Simulation summary

[r2SCAN+U] Ti25WO53 in C2: mass loss as O2 in the first decomposition step = 0.2 %